{"formula": "tetragonal BaNiPF", "sg": "P4/nmm, #129", "xc": "WC", "conventional cell volume [Å³]": 145.8, "number of formula units Z": 2}
{"formula": "monoclinic NbSn₃S₅Se₃", "sg": "Cm, #8", "xc": "SevenNet-0 (machine-learned potential)", "conventional cell volume [Å³]": 605.8, "number of formula units Z": 2, "volume per atom [Å³]": 25.24}